When Rb2Al2Si3O10 (Fdd2) (at 300 K) is calculated with r²SCAN, the median speed of heat-carrying phonons along the highest-κ direction is 1.8 km s⁻¹ and the median τ of heat-carrying phonons along the κ_max direction is 0.90 ps.
When 3R-tungsten(IV) selenide (R3m, #160) (at a temperature of 300 K) is calculated with r²SCAN+rVV10, the median speed of heat-carrying phonons along the lowest-κ direction is 1.1 km s⁻¹ and the median heat-carrier lifetime in the least thermally conductive direction is 99 ps.
When KPrO2 (R-3m) (at 300 K) is calculated with r²SCAN, the median speed of heat-carrying phonons along the highest-κ direction is 2.3 km s⁻¹ and the median τ of heat-carrying phonons along the κ_max direction is 5.7 ps.
When Ba2Mn(PO4)2 (P21/c) (at 300 K) is calculated with r²SCAN+U, the median speed of heat-carrying phonons is 1.8 km s⁻¹.
We ran r²SCAN on YAl3N4 (Cm) (at 600 K) and found that its median speed of heat-carrying phonons along the highest-κ direction is 3.2 km s⁻¹ and its median τ of heat-carrying phonons along the κ_max direction is 4.9 ps.
When MnHfSe4 (P2/m, #10) (at a temperature of 600 K) is calculated with r²SCAN+rVV10, the median speed of heat-carrying phonons along the highest-κ direction is 1.8 km s⁻¹ and the median τ of heat-carrying phonons along the κ_max direction is 7.8 ps.
We ran r²SCAN+U on Mo2Si4O7(PO4)4 (P-1, #2) (at a temperature of 300 K) and found that its median speed of heat-carrying phonons is 2.5 km s⁻¹.
We ran r²SCAN on Sr2BiVO6 (Cmc21, #36) (at a temperature of 300 K) and found that its median speed of heat-carrying phonons along the lowest-κ direction is 1.4 km s⁻¹ and its median heat-carrier lifetime in the least thermally conductive direction is 5.6 ps.
We ran r²SCAN on calcium thioaluminate (Cccm, #66) (at a temperature of 600 K) and found that its median speed of heat-carrying phonons along the lowest-κ direction is 2.1 km s⁻¹ and its median heat-carrier lifetime in the least thermally conductive direction is 2.0 ps.
We ran r²SCAN+rVV10 on Pb3Bi2S6 (C2/m) (at 300 K) and found that its median speed of heat-carrying phonons along the highest-κ direction is 1.1 km s⁻¹ and its median τ of heat-carrying phonons along the κ_max direction is 3.9 ps.
We ran r²SCAN on SrIn2SnO6 (R-3, #148) (at a temperature of 600 K) and found that its median speed of heat-carrying phonons along the lowest-κ direction is 1.8 km s⁻¹ and its median heat-carrier lifetime in the least thermally conductive direction is 8.1 ps.
When SrCuCrS3 (Cmcm, #63) (at a temperature of 600 K) is calculated with r²SCAN, the median speed of heat-carrying phonons along the lowest-κ direction is 2.0 km s⁻¹ and the median heat-carrier lifetime in the least thermally conductive direction is 3.1 ps.
We ran r²SCAN on Zr2O(AsO4)2 (C2/m, #12) (at a temperature of 300 K) and found that its median speed of heat-carrying phonons along the highest-κ direction is 2.3 km s⁻¹ and its median τ of heat-carrying phonons along the κ_max direction is 2.0 ps.
When BaGa2Te4 (Cccm, #66) (at a temperature of 600 K) is calculated with r²SCAN+rVV10, the median speed of heat-carrying phonons along the lowest-κ direction is 1.1 km s⁻¹ and the median heat-carrier lifetime in the least thermally conductive direction is 12 ps.
When Y2FeO5 (Pnma, #62) (at a temperature of 300 K) is calculated with r²SCAN+U, the median speed of heat-carrying phonons along the highest-κ direction is 2.9 km s⁻¹ and the median τ of heat-carrying phonons along the κ_max direction is 10 ps.
We ran r²SCAN+rVV10 on lanthanum(III) iodide (Cmcm, #63) (at a temperature of 300 K) and found that its median speed of heat-carrying phonons along the highest-κ direction is 1.2 km s⁻¹ and its median τ of heat-carrying phonons along the κ_max direction is 9.5 ps.
When La2CuZnAs2O2 (P-4m2, #115) (at a temperature of 600 K) is calculated with r²SCAN, the median speed of heat-carrying phonons along the highest-κ direction is 2.0 km s⁻¹ and the median τ of heat-carrying phonons along the κ_max direction is 2.7 ps.
We ran r²SCAN+rVV10 on Sr2Ca2Sb2O (I4/mmm, #139) (at a temperature of 600 K) and found that its median speed of heat-carrying phonons along the highest-κ direction is 2.1 km s⁻¹ and its median τ of heat-carrying phonons along the κ_max direction is 4.8 ps.
We ran r²SCAN on SrGaAlS4 (P4/nbm, #125) (at a temperature of 300 K) and found that its median speed of heat-carrying phonons along the lowest-κ direction is 1.7 km s⁻¹ and its median heat-carrier lifetime in the least thermally conductive direction is 9.0 ps.
We ran r²SCAN+rVV10 on Ba2ZnHfS5 (Cmc21, #36) (at a temperature of 600 K) and found that its median speed of heat-carrying phonons along the lowest-κ direction is 1.7 km s⁻¹ and its median heat-carrier lifetime in the least thermally conductive direction is 13 ps.
We ran r²SCAN on LaV3O9 (P21/m, #11) (at a temperature of 600 K) and found that its median speed of heat-carrying phonons along the lowest-κ direction is 1.6 km s⁻¹ and its median heat-carrier lifetime in the least thermally conductive direction is 1.8 ps.
When MnFeSe2 (P-4m2, #115) (at a temperature of 300 K) is calculated with r²SCAN+rVV10, the median speed of heat-carrying phonons along the lowest-κ direction is 1.0 km s⁻¹ and the median heat-carrier lifetime in the least thermally conductive direction is 45 ps.
We ran r²SCAN on YZnSbO (P4/nmm) (at 600 K) and found that its median speed of heat-carrying phonons along the lowest-κ direction is 2.0 km s⁻¹ and its median heat-carrier lifetime in the least thermally conductive direction is 12 ps.
When rhombohedral Bi2Se3 (R-3m) (at 300 K) is calculated with r²SCAN+rVV10, the median speed of heat-carrying phonons along the highest-κ direction is 1.2 km s⁻¹ and the median τ of heat-carrying phonons along the κ_max direction is 20 ps.
We ran r²SCAN on BaCu3O4 (Cmmm) (at 300 K) and found that its median speed of heat-carrying phonons along the lowest-κ direction is 1.7 km s⁻¹ and its median heat-carrier lifetime in the least thermally conductive direction is 9.8 ps.
We ran r²SCAN on AgCrZrS4 (P2/m) (at 300 K) and found that its median speed of heat-carrying phonons along the lowest-κ direction is 1.2 km s⁻¹ and its median heat-carrier lifetime in the least thermally conductive direction is 1.7 ps.